Calculated properties

r2SCAN+rVV10 gives LaY3ON3 (R3m) a unit cell volume (hexagonal axes, Z = 3) of 366.0 Å³.
r2SCAN meta-GGA gives tetragonal Ti3Al intermetallic (I4/mmm, tetragonal) a unit cell volume (Z = 2) of 134.4 Å³ and a volume per atom of 16.80 Å³.